At the r2SCAN+rVV10 level, trigonal Mg$_{2}$ZnCl$_{6}$ (P$\bar{3}$1m) shows a cell volume (9 atoms) of 195.3 Å³ and a volume per atom of 21.70 Å³.

According to DFT (r2SCAN), AlRh3Te6 (R-3) has a volume of the conventional unit cell (hexagonal axes) of 703.2 Å³ and a number of atoms in the cell of 30.

At the hybrid DFT (HSE06) level, cubic LiAgIn$_{2}$ (Fm$\bar{3}$m) shows a unit-cell volume of 322.1 Å³, a number of atoms in the cell of 16 and a volume per atom of 20.13 Å³.

At the DFT (r2SCAN) level, tetragonal NdScGe (I4/mmm) shows a unit cell volume of 299.0 Å³, a number of formula units Z of 4 and a volume per atom of 24.91 Å³.

According to hybrid DFT (HSE06), tetragonal MnCoGa (I4mm) (remark: doubtful) has a unit cell volume of 81.56 Å³, a number of formula units Z of 2 and a volume per atom of 13.59 Å³.

At the rev-vdW-DF2 level, monoclinic Au$_{2}$B$_{2}$S$_{2}$TeSe (C2) shows a unit-cell volume of 301.3 Å³ and a number of formula units Z of 2.

According to r2SCAN+rVV10, monoclinic P$_{12}$O$_{25}$ (P2$_{1}$/m) has a unit cell volume of 877.6 Å³ and a number of atoms in the cell of 74.

At the r2SCAN+rVV10 level, monoclinic RbAl$_{3}$Te$_{5}$ (Cm) shows a unit cell volume of 616.9 Å³ and a number of atoms in the cell of 18.

According to DFT (r2SCAN), NbIr3 (P63/mmc) has a unit cell volume (8 atoms) of 119.0 Å³.

According to DFT (r2SCAN), tetragonal Sc$_{3}$TaCo$_{4}$ (P4/mmm) has a volume of the conventional unit cell (Z = 1) of 118.9 Å³ and a volume per atom of 14.86 Å³.

According to CHGNet 0.3.0 (machine-learned potential), hexagonal LiRh (P$\bar{6}$m2) has a unit cell volume (Z = 1) of 26.82 Å³.

At the DFT-LDA level, rhombohedral ZnSnO$_{3}$ (R3m) shows a unit cell volume (hexagonal axes, 15 atoms) of 169.8 Å³.

At the DFT (r2SCAN) level, tetragonal LiRuSi (P4/nmm) shows a volume of the unit cell (Z = 2) of 101.8 Å³.

According to MACE-MPA-0 (machine-learned potential), monoclinic Pb$_{2}$STe (Pm) has a unit cell volume (4 atoms) of 133.0 Å³.

According to rMS-RPBEl, hexagonal NbAu$_{2}$ (P6/mmm) has a conventional cell volume (Z = 1) of 50.85 Å³.

According to r2SCAN+rVV10, cubic Zr$_{3}$Ni$_{3}$As$_{4}$ (I$\bar{4}$3d) has a unit cell volume of 637.2 Å³, a number of atoms in the cell of 40 and a volume per atom of 15.93 Å³.

At the DFT (r2SCAN) level, Fe3B2 (Cmmm) shows a unit cell volume (Z = 2) of 89.80 Å³.

At the vdW-DF2 level, chalcopyrite ZnSnAs$_{2}$ shows a conventional cell volume (16 atoms) of 462.2 Å³.

At the hybrid DFT (HSE06) level, monoclinic Cu$_{2}$HgIn$_{2}$SeS$_{4}$ (Cm) shows a conventional cell volume (20 atoms) of 460.6 Å³.

At the SevenNet-l3i5 (machine-learned potential) level, Ru4Au5 (I4/mmm) shows a unit-cell volume of 299.9 Å³ and a number of formula units Z of 2.

At the DFT (PBEsol) level, monoclinic ZrTi$_{2}$N$_{3}$ (P2/m) shows a volume of the conventional unit cell (Z = 2) of 122.6 Å³ and a volume per atom of 10.22 Å³.

According to DFT (PBE), ThI2Cl2 (I4122) has a conventional cell volume of 1849 Å³, a number of formula units Z of 8 and a volume per atom of 46.22 Å³.

At the r2SCAN+D3(BJ) level, triclinic C$_{4}$H$_{5}$F$_{3}$O$_{3}$ (P$\bar{1}$) (remark: doubtful: two programs disagree under rVV10) shows a volume of the conventional unit cell of 286.8 Å³ and a number of atoms in the cell of 30.

According to hybrid DFT (HSE06), InGa2SbN4 (R3m) has a unit-cell volume (hexagonal axes) of 331.0 Å³ and a number of formula units Z of 3.